Simulation summary

Al₄Ba₃O₉ (P1̄, #2), V(O), atomic position 2i: 0.04, 0.79, 0.37
functional: r²SCAN with HSE06 band edges
remark: further charges may be stable
no-phonon line energy for hole trapping by the defect in charge state +1: 3.30 eV
relaxation energy E_rel (hole capture, initial charge +1): 2.37 eV
average phonon energy for hole capture in charge state +1: 40 meV
lower bound to the Huang-Rhys S factor for hole capture at a centre in charge state +1: 58.7
classical activation energy for non-radiative capture of a hole by the defect with charge +1: 0.09 eV
emission peak energy for radiative hole capture in charge state +1: 0.93 eV

NbHTeS (R3m, #160)
functional: r²SCAN+rVV10
effective mass of electrons in the (001) plane: 0.76 mₑ
electron m* (∥ c): 0.72 mₑ

PbAl₃Ga₂Ba₅ (P6̄m2, #187)
functional: DFT-r2SCAN
ε_1 at 633 nm: 2.3
imaginary permittivity ε″ at 633 nm: 20

AcO₂H (P2₁, #4)
functional: r²SCAN shifted to the HSE06 gap
refractive index in the long-wavelength limit: 1.84
clamped-ion dielectric permittivity ε(∞): 3.37
real refractive index (589 nm): 1.86
long-wavelength refractive-index anisotropy: 0.030
optical anisotropy Δn (589 nm): 0.031
Abbe number (ν_d): 48

In₅MoZr₆ (P2/m, #10)
functional: DFT-r2SCAN
formation energy: -0.34 eV atom⁻¹

CrCuSe4 (P2/m), on the lattice of CrAuSe4
functional: DFT-r2SCAN
net magnetic moment μ: 0.00 Bohr magnetons per atom

Ca6Pd2AuN (P21/c)
functional: DFT-r2SCAN
N-site V_zz: 0.91 ×10²¹ V/m²
EFG asymmetry parameter η at the N site: 0.72
N quadrupolar coupling magnitude: 0.449 MHz
highest ν_NQR(N): 0.417 MHz

Cu₂Mg₄Y (Cmmm, #65)
functional: DFT-r2SCAN
interband imaginary permittivity ε″ at 0.5 eV: 87
interband imaginary permittivity ε″ at 0.75 eV: 35
interband imaginary permittivity ε″ at 1 eV: 19
interband imaginary permittivity ε″ at 1.25 eV: 19
interband imaginary permittivity ε″ at 1.5 eV: 15
interband imaginary permittivity ε″ at 2 eV: 13

ZnAuCa₃ (C2/m, #12)
functional: DFT-r2SCAN
worst-axis ρ_0λ: 21.8 ×10⁻¹⁶ Ω m²

Sc3RuAl3Sn2 (P-62m)
functional: DFT-r2SCAN
mean atoms-in-molecules (AIM) basin volume for Sc: 12.2 Å³
mean atoms-in-molecules (AIM) basin volume for Ru: 35.1 Å³
mean atoms-in-molecules (AIM) basin volume for Al: 11.2 Å³
mean atoms-in-molecules (AIM) basin volume for Sn: 35.5 Å³

LiYbNb2O6F (I-4m2)
functional: DFT-r2SCAN
unsigned on-site spin magnetic moment (Yb, w/ SOC): 0.20 μ_B
net μ_spin (SOC): 0.19 μB per formula unit

Nb2PtS6 (C2/m)
functional: r²SCAN+rVV10
volume per atom: 19.4 Å^3/atom